## intermetallic MgAgCu2 (space group #139)
PET-MAD-S 1.6 (machine-learned potential) results
average volume per atom: 14.5 Å^3/atom

## SrLa2WO7 (strontium lanthanum tungsten oxide) (space group #14)
hybrid DFT (HSE06) results
theoretical direct band gap: 4.58 eV

## KCdPuCl6 (potassium cadmium plutonium chloride) (space group #163)
r2SCAN+rVV10 results
μ_0M: 0.21 T

## BaMg2S3 (barium magnesium sulfide) (space group #164)
DFT (PBEsol) results
min. optical phonon freq. at Γ (imag. as negative): 85.16 1/cm
one-third of the trace of the high-frequency dielectric tensor: 5.937
n_avg (long-wavelength limit, mean over directions): 2.437

## MgHF (space group #31)
hybrid DFT (HSE06) results
theoretical E_g (direct): 6.348 eV
median photon energy hν for optical transitions: 10.54 eV

## Sr3AcV2O8 (strontium actinium vanadium oxide) (space group #5)
r2SCAN+U shifted to the HSE06 gap results
long-wavelength index of refraction: 2.33
high-frequency dielectric constant ε_∞: 5.42
RI at 589 nm: 1.81
long-wavelength refractive-index anisotropy: 0.468
589 nm birefringence: 0.666
direct-transition absorption onset at α = 1 × 10⁴ cm⁻¹: 1.88 eV

## TlBiO2 (thallium bismuth oxide) (space group #15)
r2SCAN+rVV10 results
m_h* along b: 1.2 m_0
m_h* (15° from a*): 1.2 m_0
hole band mass in a direction inclined at 15° to [001]: 1.9 m_0

## Ba2Sr3Si7 (space group P-62m)
DFT (r2SCAN) results
ε′(633 nm): 10
ε″(633 nm): 8.3

## orthorhombic lanthanum scandium oxide
DFT (r2SCAN) results
static dielectric constant: 30.0
experiment: static permittivity = 30 (298 K)

## potassium tetraselenoantimonate (space group #161)
r2SCAN+SOC results
undoped electrical conductivity over relaxation time along the a axis at 900 K: 0.00011 ×10¹⁸ per Ω m s
intrinsic c-axis conductivity normalised by the relaxation time τ at 900 K: 0.00012 ×10¹⁸ per Ω m s

## AuGaSb (gold gallium antimonide) (space group #2)
hybrid DFT (HSE06) results
theoretical band gap including spin-orbit coupling: 0.00 eV

## HfVPd14 (space group P4/mmm)
DFT (r2SCAN) results
Hf 5d PDOS at E_F (states/eV/Hf atom): 0.28
V 3d PDOS at E_F (states/eV/V atom): 1.77
Pd 4d PDOS at E_F (states/eV/Pd atom): 0.84